First-principles data

optB88-vdW run on Cd₇S₄Se₃ [R3m] finished: cell volume (hexagonal axes) = 1157 Å³, number of atoms in the cell = 42, volume per atom = 27.56 Å³
HSE06 run on double perovskite Ba₂CdO₆W finished: unit cell volume (40 atoms) = 582.8 Å³, volume per atom = 14.57 Å³